- indium copper oxide InCuO (space group Cmme): GGA-PBE unit cell volume (12 atoms) 224.8 Å³, volume per atom 18.73 Å³
- actinium zirconium titanium oxide Ac2ZrTiO6 (space group P2_1/c): r²SCAN unit cell volume 282.4 Å³, number of atoms in the cell 20
- maricite NaCoPO4: r2SCAN+U unit cell volume (Z = 4) 301.6 Å³
- Nb-Mo compound Nb2Mo3 (space group I4/mmm): GGA-PBEsol cell volume (Z = 2) 161.0 Å³
- Ir2AgZn5 (space group I4/mmm): GGA-PBEsol unit cell volume (16 atoms) 220.7 Å³, volume per atom 13.79 Å³
- CuTe2Cl (space group P2_1/c): r2SCAN+rVV10 cell volume 435.8 Å³, number of formula units Z 4
- InGaPSb (space group Pmm2): GGA-PBE cell volume V 113.3 Å³, number of formula units Z 1
- AlCm3TiS7 (space group P63): r²SCAN volume of the conventional unit cell 517.7 Å³, number of atoms in the cell 24, volume per atom 21.57 Å³
- BiSi3 (space group Im-3m): r²SCAN conventional cell volume 166.8 Å³, number of atoms in the cell 8, volume per atom 20.85 Å³
- Ge3Si3N8 (space group P-6): PET-OMat-S (machine-learned potential) unit cell volume 162.5 Å³, number of atoms in the cell 14
- indium tungsten oxide In2WO6 (space group P2_12_12_1): r²SCAN unit-cell volume (72 atoms) 884.9 Å³, volume per atom 12.29 Å³
- potassium oxide K2O (space group Pnma): r2SCAN+rVV10 cell volume (Z = 4) 230.9 Å³
- strontium gallium oxide Sr3Ga2O6 (space group P-1): r²SCAN cell volume (Z = 2) 352.2 Å³
- Hf-Ru-Zn compound Hf3RuZn2 (space group P4/mmm): LAK (remark: doubtful: the cell isn't fully relaxed) unit cell volume 108.3 Å³, number of formula units Z 1, volume per atom 18.05 Å³
- La4ScAlLu2O12 (space group Cm): GGA-PBE unit-cell volume (40 atoms) 574.1 Å³
- Mg2CaBN3 (space group P6_3/mmc): GGA-PBEsol conventional cell volume (Z = 2) 198.7 Å³, volume per atom 14.19 Å³